Computed values

[DFT (r2SCAN)] Ni4P2Zr (P42/mnm, #136): volume of the unit cell = 168.6 Å³, number of atoms in the cell = 14, volume per atom = 12.04 Å³
[DFT (PBEsol)] Al2Mn5 (R-3m, #166) (remark: doubtful): unit cell volume (hexagonal axes) = 238.3 Å³, number of atoms in the cell = 21
[DFT (PBEsol)] AlAs2Ga (Cm, #8): volume of the unit cell = 547.6 Å³, number of formula units Z = 6
[r²SCAN+rVV10] Bi2NaTa13 (P4/mmm, #123): conventional cell volume = 312.0 Å³, number of atoms in the cell = 16
[hybrid DFT (HSE06)] Y2AsBi (P4/nmm): unit cell volume = 255.7 Å³, number of formula units Z = 2, volume per atom = 31.96 Å³
[DFT (r2SCAN)] MoPd (Pmma, #51): unit cell volume (Z = 2) = 60.12 Å³
[PET-OMat-S (machine-learned potential)] GeNb2Pd2Si (Pmn21, #31): conventional cell volume = 188.9 Å³, number of atoms in the cell = 12
[DFT (r2SCAN)] CuGeAsSe (Pmn21): volume of the unit cell = 174.0 Å³, number of atoms in the cell = 8, volume per atom = 21.75 Å³
[rVV10] Mo3Ta4 (P6/mmm, #191): cell volume (Z = 1) = 126.2 Å³, volume per atom = 18.04 Å³
[DFT (r2SCAN)] CoNiO6Ra2 (R-3m, #166): unit cell volume (hexagonal axes, 60 atoms) = 796.2 Å³
[DFT (r2SCAN)] MgO2Zn (Pmma, #51): conventional cell volume = 152.1 Å³, number of atoms in the cell = 16, volume per atom = 9.506 Å³
[revPBE+D3(BJ)] CdI2-type Se2Sn: volume of the conventional unit cell = 74.45 Å³, number of formula units Z = 1